Computed values

| compound | symmetry | method | result |
|---|---|---|---|
| ZrCoSb | P-62m | r2SCAN meta-GGA | total spin moment 0.00 μB per formula unit |
| orthorhombic Na4CuO3 | Immm | HSE06 hybrid DFT | magnetic moment 0.00 μB/formula unit |
| tetragonal FeRu3 | I4/mmm | r2SCAN meta-GGA | magnetic moment 0.00 μB per formula unit |
| monoclinic Li3CuAgO4 | Cm | AM05 | magnetic moment per formula unit 0.00 μB |